1. Ti5Co6Zn (Immm, orthorhombic): r²SCAN electronic DOS at the Fermi energy 0.33 per eV per atom